Computed values

Compound & Symmetry & Theory & Reflectance (450 nm) [%] & Reflectance (550 nm) [%] & Reflectance (633 nm) [%] & Reflectance (650 nm) [%] \\
\hline
EuGe2Mo2N & No. 123 & r²SCAN & 49 & 55 & 51 & 51 \\
FeNi3Pt4 & No. 139 & r²SCAN & 68 & 66 & 66 & 66 \\
Ga5Zn6 & No. 12 & r²SCAN & 86 & 86 & 85 & 85 \\
NiO4Pt & No. 109 & r2SCAN+U & 24 & 20 & 29 & 32 \\
Hf5Ru6Sb & No. 71 & r²SCAN & 47 & 48 & 50 & 51 \\
SnTi3 & No. 59 & r²SCAN & 50 & 51 & 53 & 54 \\
La4Pd5Pt2 & P2/m & r²SCAN & 45 & 46 & 44 & 45 \\
Ba2Bi4NiRh & No. 38 & r2SCAN+rVV10 & 41 & 47 & 49 & 49 \\
Ba2PPd5 & No. 107 & r²SCAN & 39 & 45 & 46 & 47 \\
Nb2NiP & No. 11 & r²SCAN & 51 & 51 & 53 & 54 \\
BaPd2Se4Sn & No. 121 & r2SCAN+rVV10 & 27 & 34 & 31 & 31 \\
WMoTeSeS2 & P3m1 & r2SCAN+rVV10 & 44 & 42 & 40 & 40 \\
Ca5Pd2Pt & I4/mcm & r²SCAN & 44 & 52 & 60 & 59 \\
AuSb5Ti10 & No. 97 & r²SCAN & 39 & 40 & 48 & 50 \\
Pd8Ga2As & C2/m & r²SCAN & 49 & 54 & 55 & 55 \\
GaPdSnSr & No. 160 & r²SCAN & 35 & 49 & 54 & 56 \\